Computed values

isotropic Eliashberg theory in PBEsol run on Sr2PtGa [R3m] finished: superconducting temperature by isotropic Eliashberg theory = 0.1 K